| Crystal | Space group | Case | Theory | Remark | Result |
|---|---|---|---|---|---|
| Au2Y2SO3 | Pm, monoclinic | - | r²SCAN | - | orientationally averaged electronic relative permittivity ε_r,∞ 5.433; static refractive index n(0) averaged over directions 2.331 |
| Na4SiCN4 | C2/m, monoclinic | - | PBEsol | doubtful | orientationally averaged electronic relative permittivity ε_r,∞ 3.462; static refractive index n(0) averaged over directions 1.861 |
| SnInAlSrO6 | R3, rhombohedral | - | PBEsol | - | orientationally averaged electronic relative permittivity ε_r,∞ 4.305; static refractive index n(0) averaged over directions 2.075; birefringence (n_e − n_o) -0.017 |
| CdRbP | P-6m2, hexagonal | - | HLE16 | doubtful | orientationally averaged electronic relative permittivity ε_r,∞ 6.742; static refractive index n(0) averaged over directions 2.597 |
| AlIrZrMg | F-43m, cubic | - | EV93 | - | orientationally averaged electronic relative permittivity ε_r,∞ 18.80; static refractive index n(0) averaged over directions 4.336; birefringence (n_e − n_o) 0.000 |
| Fr4SeS5 | Cm, monoclinic | - | PBEsol | doubtful | orientationally averaged electronic relative permittivity ε_r,∞ 4.542; static refractive index n(0) averaged over directions 2.131 |
| BeK2Rb2As2 | R-3m, rhombohedral | - | PBEsol | doubtful | orientationally averaged electronic relative permittivity ε_r,∞ 4.739; static refractive index n(0) averaged over directions 2.177 |
| MgGeN2 | I-42d, tetragonal | - | AK13 | - | orientationally averaged electronic relative permittivity ε_r,∞ 4.407; static refractive index n(0) averaged over directions 2.099; birefringence (n_e − n_o) 0.091 |
| Nb2Mg2S7 | C2/m, monoclinic | - | PBEsol | doubtful | orientationally averaged electronic relative permittivity ε_r,∞ 11.08; static refractive index n(0) averaged over directions 3.329 |
| Cu2AlGaTe4 | I-4 | - | r²SCAN | doubtful | orientationally averaged electronic relative permittivity ε_r,∞ 10.04; static refractive index n(0) averaged over directions 3.169 |
| Zn3Hg2S4Se | I-4m2, tetragonal | - | PBEsol | doubtful | orientationally averaged electronic relative permittivity ε_r,∞ 8.830; static refractive index n(0) averaged over directions 2.972 |
| B3As2Sb | Imm2, orthorhombic | +1.2% equibiaxial strain in (010) | PBEsol | doubtful | orientationally averaged electronic relative permittivity ε_r,∞ 10.69; mean phonon thermal conductivity κ_ph at a temperature of 300 K 245.2 W/(m K); average lattice thermal conductivity of the isotopically pure crystal at 300 K 296.2 W/(m K); static refractive index n(0) averaged over directions 3.270 |